r²SCAN gives Al₂Rh₃Mg₂ (space group No. 123) a cell volume of 206.5 Å³ and a number of formula units Z of 2.
r2SCAN+D3(BJ) gives AlInTe₃ (space group No. 12) a volume of the conventional unit cell of 669.6 Å³ and a number of atoms in the cell of 20.
r2SCAN0 gives antifluorite Rb₂O a volume of the unit cell (12 atoms) of 300.4 Å³ and a volume per atom of 25.03 Å³.
PET-OMAD-S (machine-learned potential) gives YAl2BN4 (space group Pm) a volume of the unit cell (8 atoms) of 87.82 Å³.
r2SCAN+rVV10 gives Be7BP3 (space group R3m) a unit cell volume (hexagonal axes, 33 atoms) of 366.6 Å³ and a volume per atom of 11.11 Å³.
r²SCAN gives In₂Mg₄N (space group No. 141) a cell volume V of 508.2 Å³, a number of atoms in the cell of 28 and a volume per atom of 18.15 Å³.
PBEsol gives α-GeTe a volume of the conventional unit cell (hexagonal axes, Z = 3) of 157.1 Å³ and a volume per atom of 26.18 Å³.
r²SCAN predicts that Ag2P2O7 (space group C2/m) has a unit cell volume of 278.9 Å³ and a number of atoms in the cell of 22.
EAM (force field) predicts that Al₃Co (space group No. 136) has a volume of the unit cell of 238.6 Å³, a number of atoms in the cell of 16 and a volume per atom of 14.91 Å³.
PET-MAD-S 1.6 (machine-learned potential) gives SnSiC₂ (space group No. 115) a unit cell volume of 52.01 Å³ and a number of formula units Z of 1.
r²SCAN gives AgZn₂Y₃ (space group No. 164) a unit cell volume of 138.5 Å³, a number of atoms in the cell of 6 and a volume per atom of 23.08 Å³.
PBEsol predicts that Sn₂Pb₄Te₃Se₃ (space group No. 12) has a volume of the conventional unit cell (24 atoms) of 717.4 Å³.
LDA predicts that NbZrN₂ (space group No. 123) has a conventional cell volume (4 atoms) of 44.29 Å³.
PBEsol gives Sn₅Ge₃C₂ (space group No. 8) a cell volume of 464.9 Å³, a number of formula units Z of 2 and a volume per atom of 23.24 Å³.
r²SCAN gives RhPd4 (space group I4/m) a unit cell volume of 148.1 Å³ and a number of formula units Z of 2.
PET-MAD-S 1.6 (machine-learned potential) gives Zr3N4 (space group Fd-3m) a volume of the unit cell of 758.9 Å³ and a number of atoms in the cell of 56.